Calculated properties

## CuAuGa2Te4 [I-4]
r²SCAN+rVV10 results
incompressibility: 57 GPa

## orthorhombic Ru₃Co [Imm2, #44]
r²SCAN+rVV10 results
average DOS within approximately ±0.2 eV of the Fermi level: 0.928 states/eV per atom
mean carrier speed at the Fermi energy: 4.275 10⁵ m/s
spin polarization P close to the Fermi level: -1.64 %
maximum site-projected spin moment: 1.428 μ_B

## hexagonal PuRhAl [P6̄2m, #189]
mBEEF results
remark: not the ground state; doubtful: it includes the strain energy of another functional's geometry
formation energy from the elements: -0.81 eV per atom

## tetragonal Zn₂OSe [I4̄2d, #122], electrons
HSE06 + SOC results
Seebeck coefficient S at T = 300 K and doping concentration 1e+18 cm⁻³: -259 μV/K
Seebeck coefficient S at T = 300 K and doping concentration 1e+19 cm⁻³: -97 μV/K
Seebeck coefficient S at T = 300 K and doping concentration 1e+20 cm⁻³: -25 μV/K